## Ca4Ir4Ru3Au [P2/m]
PET-OMat-S (machine-learned potential) results
V/N: 18.4 A^3/atom